[r2SCAN+rVV10] monoclinic AgBaTeSe₃ (space group P2₁/m): nearest neighbours (Te–Se) = 2.52 Å, nearest neighbours (Ag–Se) = 2.75 Å, nearest neighbours (Ba–Se) = 3.24 Å
[DFT-r2SCAN] trigonal ThAlSbO₆ (space group P312): nearest neighbours (Al–O) = 1.92 Å, nearest neighbours (Sb–O) = 1.98 Å, nearest neighbours (Th–O) = 2.35 Å
[r2SCAN+rVV10] trigonal Zr₃SeCl₇ (space group P3m1): nearest neighbours (Zr–Cl) = 2.53 Å, nearest neighbours (Zr–Se) = 2.62 Å
[DFT-r2SCAN] tetragonal Mn₂ZnGa intermetallic (space group P4/mmm): nearest neighbours (Mn–Ga) = 2.65 Å, nearest neighbours (Mn–Zn) = 2.65 Å